Simulation summary

At the DFT (r2SCAN) level, Rh₄SnAs₃ [#6] shows a states at Fermi level with spin-orbit coupling of 0.43 per eV per atom. At the DFT (r2SCAN) level, Y₆Co₂Sn [#71] shows a states at Fermi level with spin-orbit coupling of 0.54 per eV per atom. According to DFT (r2SCAN), SrRu₄Sb₁₂ [#204] has a states at Fermi level with spin-orbit coupling of 0.45 per eV per atom. At the r2SCAN+rVV10 level, Sr₄UN₄ [#12] shows a states at Fermi level with spin-orbit coupling of 0.20 per eV per atom. According to r2SCAN+rVV10, SrCaPtAl [R3m] has a states at Fermi level with spin-orbit coupling of 0.76 per eV per atom. According to DFT (r2SCAN), Rh₃PtSi₂ [#26] has a states at Fermi level with spin-orbit coupling of 0.58 per eV per atom and a cohesive energy with spin-orbit coupling of 5.75 eV/atom. According to DFT (r2SCAN), SrAuGa₃ [#63] has a states at Fermi level with spin-orbit coupling of 0.33 per eV per atom. At the DFT (r2SCAN) level, Sc₂NiIr [#123] shows a states at Fermi level with spin-orbit coupling of 0.53 per eV per atom and a cohesive energy with spin-orbit coupling of 5.53 eV/atom.